At the r2SCAN level, the Zr-Fe-Co compound Zr$_{3}$Fe$_{2}$Co (space group P4/mmm) shows a saturation magnetisation μ_0M_s of 0.24 T and a spin polarization at the Fermi level of -19 %.
At the r2SCAN+U+rVV10 level, CoSb$_{2}$S$_{2}$O$_{4}$F$_{12}$ (space group P$\bar{1}$) shows a saturation magnetisation μ_0M_s of 0.11 T.